First-principles data

Crystal  Space group  Theory  Electronic permittivity in HSE06
orthorhombic SiS (silicon monosulfide)  Cmc2$_1$, no. 36  HSE06, on the structure from r²SCAN+rVV10  5.99
rhombohedral Nb$_3$O$_6$Zr  R$\bar{3}$, no. 148  HSE06, on the structure from r²SCAN  5.81